rhombohedral NaICl6 (space group R-3, No. 148) by r²SCAN+rVV10 -> total spin moment 0.00 μB/formula unit
tetragonal TcIr3PtBe3 (space group P4mm, No. 99) by DFT-PBEsol -> magnetic moment 0.00 μB/formula unit